Compound & Symmetry & System & Functional & Remark & Result \\
\hline
RbNaHg2Br6 & R-3 & - & r2SCAN+rVV10 & - & Hg–Br nearest-neighbor distance 2.81 Å; Na–Br nearest-neighbor distance 2.91 Å; Rb–Br nearest-neighbor distance 3.42 Å \\
K3BiTe4 & I-43m & - & r2SCAN0 & - & computed band gap Eg 1.0 eV \\
Mn17Fe12 & I-43m & - & PBEsol+DMFT at 600 K with a fixed double counting & - & DMFT magnetic-ion character of the band-edge states (lesser of the two edge values, 0 if there is no gap or a broad band defines it) 0.00 %; mean persistent Mn moment (DMFT) 3.22 Bohr magnetons \\
TiCoSi & P-62m & biaxially strained by -4.5% in the (10-10) plane, cell otherwise fixed & r2SCAN & - & mean NN distance 2.317 Å; shortest Ti–neighbor distance in the first coordination shell 2.464 Å; largest Ti–ligand distance in the first coordination shell 3.065 Å \\
YIrSbO & P4/nmm & - & r2SCAN & - & electron occupation of the 5p subshell per antimony atom 3.4; barycentre of the filled part of the Sb 5p band referenced to the Fermi energy -4.51 eV; electron occupation of the 2p subshell per oxygen atom 4.9; barycentre of the filled part of the O 2p band referenced to the Fermi energy -5.31 eV \\
Cu2Al2Te3Se & C2 & N_{Te}, 4c site at fractional coordinates (0.25, 0.74, 0.76), growth optimized for forming this defect & r2SCAN+rVV10 with HSE06 band edges & - & formation energy ΔEf with the Fermi level at the center of the bandgap 2.09 eV \\
ScRuMoO6 & P42nm & - & r2SCAN & - & density 5.53 g/cc; signed distance to the hull of all other phases (positive above) 77 meV atom⁻¹; crystal binding energy relative to isolated atoms 5.92 eV per atom; electronic DOS g(EF) 0.12 per eV per atom \\
CuPd(110) in contact with HfO2(110) (polar orthorhombic hafnia structure) & - & - & r2SCAN+rVV10 & - & equilibrium interfacial distance d0 2.06 Å \\
La2Cu3AgGa4 & P-4m2 & - & r2SCAN & - & interband ε2 at 0.5 eV 73; interband ε2 at 0.75 eV 40; interband ε2 at 1 eV 27; interband ε2 at 1.25 eV 22; interband ε2 at 1.5 eV 20; interband ε2 at 2 eV 14 \\
trigonal La2O3(01-11)/cubic Ge(111), coincidence cell 2 & - & - & r2SCAN+rVV10 & - & ideal work of separation 1.49 J/m²; shortest interatomic distance across the interface 1.86 Å; dipole-induced potential shift at the interface -2.37 eV \\
Y6Cu2Ag & P-62m & - & r2SCAN+rVV10 & - & formation enthalpy -0.1 eV per atom \\
Li4OBr2 & I4/mmm & - & r2SCAN+D3(BJ)-ATM & without LO-TO splitting & highest phonon wavenumber at q = 0 (without LO–TO splitting) 528 cm-1 \\